Simulation summary

SrAu2Si2 (I4/mmm, tetragonal); DFT (LDA); average DOS within approximately ±0.2 eV of the Fermi level: 0.304 states/eV per atom
GeSb2SeTe3 (R3m, rhombohedral), atomically thin sheet, 1L; DFT (LDA); cleavage energy E_cl: 0.33 J/m²
Pb2SiO4 (R3, rhombohedral); DD-r2SCANH with spin-orbit coupling; computed band gap: 5.20 eV
SnCuO2 (P4mm, tetragonal), atomically thin sheet, 2 ML; PBE+D3(BJ); cleavage energy E_cl: 0.43 J/m²
Sb2Te3 (P-3m1, trigonal); r2SCAN with spin-orbit coupling; signed inversion gap at the r2SCAN level (positive if normal, negative if inverted): 0.08 eV
InAlSb2 (P3m1, trigonal); DFT-PBEsol; lowest optical-branch frequency at the BZ center (negative for an imaginary mode): 34.78 1/cm; lattice thermal conductivity at room temperature, averaged over x, y and z: 11.61 W/(m K); in-plane (⊥ c) lattice thermal conductivity at room temperature: 12.92 W/(m K); κ_L,c(300 K): 9.008 W/(m K); directionally averaged lattice thermal conductivity at room temperature without isotope scattering: 11.70 W/(m K)
Rb3CoF6 (Fm-3m), no spin; r2SCAN+U; formation energy from the elements: -2.71 eV atom⁻¹
KLi2Sb (Pmmn, orthorhombic); r2SCAN with spin-orbit coupling; spin splitting at the top of the valence band with the r2SCAN meta-GGA: 0.000 meV; r2SCAN-calculated Rashba SOC parameter α of the VB edge: 0.00 eV Å; conduction-band-edge spin splitting calculated with r²SCAN: 0.000 meV; Rashba parameter at the conduction band minimum (r2SCAN): 0.00 eV Å; ΔE_valley (VBM, r2SCAN): 0.000 meV
epsilon-Ti2N (P42/mnm, tetragonal), under uniaxial strain of +0.8% in the [110] direction; DFT-PBEsol; strain averaged over the two transverse directions: -0.153 %
Zr2Sn3O10 (C2/m, monoclinic); DFT-HSE06; computed E_g (direct): 5.09 eV
Hf (P6/mmm, hexagonal); DFT-r2SCAN; elastic modulus C13: 45.57 GPa; elastic modulus C33: 259.2 GPa; elastic modulus C44: 58.92 GPa; Drude plasma energy ħω_p averaged over directions: 3.491 eV; ħω_p,ab: 3.556 eV; direction-averaged resistivity scaling figure of merit (ρ_0λ): 17.46 10⁻¹⁶ Ω m²
KLiSe (P4/nmm, tetragonal), biaxial ε_∥ = +1.5%, (110) plane; PET-MAD-S 1.6 (machine-learned potential); strain energy: 1.756 meV/atom; mean in-plane normal stress in the tension-positive convention: 0.760 GPa
argutite (GeO2), biaxial ε_∥ = -1.2%, (001) plane; CHGNet 0.3.0 (machine-learned potential); lowest optical-branch frequency at the BZ center (negative for an imaginary mode): 121.4 1/cm
Mo2SSe3 (P3m1, trigonal), biaxial ε_∥ = -1.5%, (0001) plane; GFN1-xTB (tight binding) (remark: doubtful: it relaxed to a cell whose proportions differ from the given one's by over 8%); computed band gap: 1.00 eV
TaBe3 (R-3m, rhombohedral); DFT-PBE; crystallographic density D_x: 8.27 g cm⁻³; formation energy with respect to competing phases: -49 meV/atom; cohesive energy E_c: 5.07 eV atom⁻¹; N(E_F): 0.26 per eV per atom [observed: density = 8.345 g/cm³ (X-ray density)]
MgZn3S4 (P-43m); DFT-HSE06 (remark: doubtful: it includes the strain energy of another functional's geometry); energy of mixing ΔE_mix (reference states: ZnS and MgS, both in space group F-43m): 7.249 meV/atom
Zr5Ir5Bi3Sb2 (Imm2, orthorhombic); r2SCAN+D4; crystallographic density D_x: 11.70 g cm⁻³; formation energy with respect to competing phases: 0 meV/atom
Sn7S2Se5 (C2/m, monoclinic); SevenNet-l3i5 (machine-learned potential); V/N: 26.9 Å³/atom
MgZnO2 (P3m1, trigonal), Ag-on-Zn substitution (Ag_Zn) (site 1 of 2), 1/8 substitution; DFT-PBEsol; a-axis length: 3.271 Å; length of lattice vector c: 10.41 Å; average distance from the impurity site to the 4 nearest atoms: 2.188 Å; change in average atomic volume: 1.642 %
Ba in a 4 nm thick Ga23In13N36 layer; VASP (HSE06 on PBE+U geometries); defect level above the VBM: 1.027 eV; electron capture barrier: 0.112 eV; log10 of the trap-assisted (SRH) recombination lifetime: -8.61 s; η_int at 1000 A/cm²: 24.7 %
MoS2, doped with 10^20.6 cm⁻³ Nb, grown at 900 °C with anion share 0.8; our DFT code (r2SCAN); log10 of the hole concentration in cm⁻³: 20.60; acceptor level E_A: 0.0980 eV; base-10 logarithm of the equilibrium solubility in cm⁻³: 20.75; solute supersaturation Δμ: -0.105 eV
SrCa3Pb2Ti2O12 (P-4, tetragonal); MACE-MPA-0 (machine-learned potential); formation energy from the elements: -2.52 eV atom⁻¹
monoclinic Gd2O3 (C2/m, monoclinic); r2SCAN+rVV10; formation energy from the elements: -3.77 eV atom⁻¹ [observed: formation enthalpy = -1819 kJ/mol (monoclinic)]
BaTl (Pm-3m, cubic); DFT-HSE06; crystallographic density D_x: 7.20 g cm⁻³